First-principles data

Fe2O5Ti in C2/c, monoclinic was studied in r²SCAN+U, where its VB1–VB2 splitting in the spin channel of the VBM equals 0.00 eV.

Within r²SCAN+U, Ba2CeFe2O6 in R-3m, rhombohedral is found to have a VB1–VB2 splitting in the spin channel of the VBM of 0.04 eV.

Cl8CrPbSn2 in P-1, triclinic was studied in r²SCAN+U+rVV10, where its VB1–VB2 splitting in the spin channel of the VBM equals 0.61 eV.

SrOsCl6 in R-3m was studied in r²SCAN+rVV10, where its VB1–VB2 splitting in the spin channel of the VBM equals 0.49 eV.

ErGdO2Se in P3m1, trigonal was studied in r2SCAN meta-GGA, where its VB1–VB2 splitting in the spin channel of the VBM equals 0.00 eV.

Br6CaNaU in P-31c, trigonal was studied in r²SCAN+U, where its VB1–VB2 splitting in the spin channel of the VBM equals 0.00 eV and its absolute energy difference between the majority- and minority-spin VBMs equals 2.27 eV.

Within r²SCAN+U+rVV10, Cl6MnPuRb in P-31c, trigonal is found to have a VB1–VB2 splitting in the spin channel of the VBM of 0.00 eV and an absolute energy difference between the majority- and minority-spin VBMs of 1.56 eV.

Within r2SCAN meta-GGA, AsFeO3ScSr2 in P4/nmm, tetragonal is found to have a VB1–VB2 splitting in the spin channel of the VBM of 0.58 eV.

Cs3O2Pt in Pnnm, orthorhombic was studied in r²SCAN+rVV10, where its VB1–VB2 splitting in the spin channel of the VBM equals 0.00 eV.

GeNpO5Tl in C2/c, monoclinic was studied in r2SCAN meta-GGA, where its VB1–VB2 splitting in the spin channel of the VBM equals 0.00 eV.

Within r²SCAN+rVV10, ordered Rb1.5K0.5NpSe3 in C2/m, monoclinic is found to have a VB1–VB2 splitting in the spin channel of the VBM of 0.07 eV.

Within r²SCAN+U, Bi4CoFe3O12 in P1 is found to have a VB1–VB2 splitting in the spin channel of the VBM of 0.01 eV.

Within r²SCAN+rVV10, C10H6Cl6CuN2 in C2/c, monoclinic is found to have a VB1–VB2 splitting in the spin channel of the VBM of 0.00 eV.

Within r2SCAN meta-GGA, La6Ti3S14 in P3 is found to have a VB1–VB2 splitting in the spin channel of the VBM of 0.00 eV.

NpO4P in P2_1/c, monoclinic was studied in r2SCAN meta-GGA, where its VB1–VB2 splitting in the spin channel of the VBM equals 0.00 eV.

Within r²SCAN+U, FeLuO6Po in P-31c, trigonal is found to have a VB1–VB2 splitting in the spin channel of the VBM of 0.00 eV.